Ti6Nb3NiPd2 (No. 65) by DFT-HSE06 → unit-cell volume (Z = 2) 384.7 Å³, volume per atom 16.03 Å³
UCoNiSi2 (No. 129) by DFT-r2SCAN → unit cell volume (10 atoms) 148.1 Å³, volume per atom 14.81 Å³
TlCuTiN2 (No. 115) by DFT-PBEsol → unit cell volume 80.15 Å³, number of atoms in the cell 5
MnO(SO4) (No. 15) by r2SCAN+U → cell volume 309.7 Å³, number of formula units Z 4
Tm3Co11B4 (No. 191) by DFT-r2SCAN → volume of the conventional unit cell 207.7 Å³, number of formula units Z 1
GdMg11FeSi11O36 (No. 1) by DFT-r2SCAN → cell volume (Z = 1) 507.6 Å³, volume per atom 8.460 Å³
VCr3SiB4 (No. 44) by DFT-r2SCAN → unit cell volume (Z = 2) 156.2 Å³
Be2Cd2HgTe5 (No. 160) by PET-OMAD-S (machine-learned potential) → unit cell volume (hexagonal axes) 878.5 Å³, number of atoms in the cell 30